Calculated properties

| Compound | Symmetry | Method | Remark | Result |
|---|---|---|---|---|
| IrSi | Pm-3m | rMS-RPBEl | - | volume of the unit cell 26.41 Å³; number of formula units Z 1; volume per atom 13.21 Å³ |
| Ca8Pd2Sn | C2/m | r2SCAN | - | volume of the unit cell (22 atoms) 685.1 Å³; volume per atom 31.14 Å³ |
| Ag2Cu2Al | Immm | EAM (force field) | - | unit-cell volume (Z = 2) 152.1 Å³; volume per atom 15.21 Å³ |
| SiO2 | Pccn | PET-OMat-S+D3(BJ) (machine-learned potential) | - | volume of the unit cell (Z = 8) 330.5 Å³ |
| PdPtGeSi | Pm | PBE | - | cell volume 255.9 Å³; number of formula units Z 4 |
| Ba2GaN2 | I4/mmm | optB86b-vdW | - | volume of the conventional unit cell (Z = 2) 221.4 Å³ |
| 4H-Si | - | r2SCAN | - | conventional cell volume 160.8 Å³; number of atoms in the cell 8 |
| scheelite-type BaMoO4 | I41/a | PBEsol | - | volume of the unit cell 392.6 Å³; number of atoms in the cell 24 |
| CsCoCl4 | I41/a | r²SCAN+U+rVV10 | - | unit cell volume 781.4 Å³; number of atoms in the cell 24 |
| Pt2SSe2Te | P3m1 | rev-vdW-DF2 | - | cell volume V (6 atoms) 136.6 Å³ |
| Au2TeS | Cmc21 | r2SCAN | doubtful: it relaxed to a cell whose proportions differ from the given one's by over 8% | cell volume (16 atoms) 407.4 Å³ |
| rocksalt SrO | Fm-3m | LDA | - | unit cell volume 129.6 Å³; number of atoms in the cell 8; volume per atom 16.20 Å³ |
| TaNb2Mo3 | Cmm2 | PBEsol | - | unit cell volume (Z = 2) 196.0 Å³; volume per atom 16.33 Å³ |
| Ba3B2N4 | Immm | r2SCAN | - | unit cell volume 341.3 Å³; number of formula units Z 2; volume per atom 18.96 Å³ |
| Zr3Pd4Sb4 | I-42m | PET-MAD-S 1.6 (machine-learned potential) | - | volume of the conventional unit cell (Z = 2) 506.7 Å³ |
| Chevrel-phase YbMo6S8 | - | r2SCAN | - | cell volume V (hexagonal axes, Z = 3) 825.8 Å³; volume per atom 18.35 Å³ |